DFT results

Ti2CuAl (I4/mmm)
functional: EAM (force field)
cell volume: 128.8 Å³
number of formula units Z: 2